DFT results

| Formula | Symmetry | Case | Theory | Remark | Result |
|---|---|---|---|---|---|
| NiZnGa | Amm2 | - | DFT (PBEsol) | - | lowest zone-center optical phonon frequency (negative if imaginary) 62.05 cm-1 |
| C8H8Br4 | P2_1/c, #14 | - | rVV10 | - | lowest zone-center optical phonon frequency (negative if imaginary) 28.67 cm-1 |
| AuNi2Y3 | P4/mmm, #123 | - | hybrid DFT (HSE06) | - | lowest zone-center optical phonon frequency (negative if imaginary) 47.03 cm-1 |
| Ti2SiGe | Pmmm, #47 | - | DFT (PBEsol) | - | lowest zone-center optical phonon frequency (negative if imaginary) 90.57 cm-1 |
| MgHg2SSe2 | Cmc21 | - | PET-MAD-S 1.6 (machine-learned potential) | - | lowest zone-center optical phonon frequency (negative if imaginary) 20.56 cm-1 |
| RuLaBa2O6 | P-1, #2 | - | DFT (r2SCAN) | not the ground state | lowest zone-center optical phonon frequency (negative if imaginary) 45.03 cm-1 |
| InZr3Hf2 | P4/mmm, #123 | - | DFT (PBEsol) | - | lowest zone-center optical phonon frequency (negative if imaginary) 54.43 cm-1; phonon contribution to the basal-plane electrical resistivity at room temperature 49.31 micro-ohm cm; phonon-limited resistivity along the c axis at room temperature 76.11 micro-ohm cm; EPC constant λ 0.927; mean free path le of conduction electrons at room temperature 2.382 nm |
| AlCu2Ca | P6_3/mmc, #194 | - | DFT (PBEsol) | - | lowest zone-center optical phonon frequency (negative if imaginary) 56.09 cm-1; phonon contribution to the basal-plane electrical resistivity at room temperature 5.162 micro-ohm cm; phonon-limited resistivity along the c axis at room temperature 19.40 micro-ohm cm; EPC constant λ 0.296; mean free path le of conduction electrons at room temperature 14.82 nm |
| Al2In2CaBaTe8 | P422, #89 | -3% biaxial strain in the (001) plane, other dimensions held | DFT (PBEsol) | - | lowest zone-center optical phonon frequency (negative if imaginary) 37.88 cm-1 |
| Ti4Sc2O11 | C2/m, #12 | - | MACE-MPA-0 (machine-learned potential) | - | lowest zone-center optical phonon frequency (negative if imaginary) 106.6 cm-1 |
| AlZnMg | P-62m, #189 | - | hybrid DFT (HSE06) | - | lowest zone-center optical phonon frequency (negative if imaginary) 109.8 cm-1 |
| SnInCu6 | Fm-3m, #225 | - | DFT (PBEsol) | - | lowest zone-center optical phonon frequency (negative if imaginary) 75.90 cm-1; EPC constant λ 0.291; mean free path le of conduction electrons at room temperature 15.29 nm |
| CoGeSi | F-43m | - | N12 | - | lowest zone-center optical phonon frequency (negative if imaginary) 243.4 cm-1 |
| BaZnGa2Al | I-4m2 | +1% uniaxial strain along [001] | PET-MAD-S 1.6 (machine-learned potential) | - | lowest zone-center optical phonon frequency (negative if imaginary) 64.57 cm-1 |
| LaPdGe2Si | I4mm | +2% biaxial strain in the (100) plane, other dimensions held | DFT (r2SCAN) | - | lowest zone-center optical phonon frequency (negative if imaginary) 81.39 cm-1 |
| Sc3NbN4 | Cmmm | - | DFT (PBEsol) | - | lowest zone-center optical phonon frequency (negative if imaginary) 194.6 cm-1 |